AlNb0.35Ta0.65O4 (space group C2/m), random solid solution by DFT (r2SCAN) -> mixing energy 0.3 meV/atom, interaction parameter 0.007 eV per shared site, density 5.68 g/cm³, volume above Vegard's law 0.0 %
GeSnS (Ge content 62.5%) (space group Pnma), random solid solution by r2SCAN+rVV10 -> mixing energy 6.3 meV/atom, interaction parameter 0.054 eV per shared site, density 4.50 g/cm³, volume above Vegard's law 0.6 %
Ti2AlC0.25N0.75 (space group P63/mmc), random solid solution by DFT (r2SCAN) -> mixing energy -8.1 meV/atom, interaction parameter -0.172 eV per shared site, density 4.27 g/cm³, volume above Vegard's law -0.1 %
Cu2CdSnTe1.5S2.5 (space group I-42m), random solid solution by r2SCAN+rVV10 -> mixing energy 31.3 meV/atom, interaction parameter 0.267 eV per shared site, density 5.47 g/cm³, volume above Vegard's law -0.3 %
Hf2.5Sc2.5Ga3 (space group P63/mcm), random solid solution by DFT (r2SCAN) (remark: The cell didn't keep the structure that is given, since the atoms of one kind of site moved 0.18 Å together, so its values are those of a distorted form) -> mixing energy 9.0 meV/atom, interaction parameter 0.057 eV per shared site, net spin moment 0.00 μB/atom, density 7.94 g/cm³, volume above Vegard's law -0.8 %
Cu2Zn0.5Fe0.5SnS4 (space group I-42m), random solid solution by DFT (r2SCAN) -> mixing energy -0.4 meV/atom, interaction parameter -0.014 eV per shared site, net spin moment 0.00 μB/atom, density 4.57 g/cm³, volume above Vegard's law -0.1 %
(V0.625Al0.375)2O3 (space group C2/c), random solid solution by r2SCAN+U -> mixing energy 33.7 meV/atom, interaction parameter 0.359 eV per shared site, density 4.59 g/cm³, volume above Vegard's law 0.5 %
Ni0.5Co0.5Al (space group Pm-3m), random solid solution by DFT (r2SCAN) -> mixing energy 12.4 meV/atom, interaction parameter 0.099 eV per shared site, density 6.12 g/cm³, volume above Vegard's law 0.8 %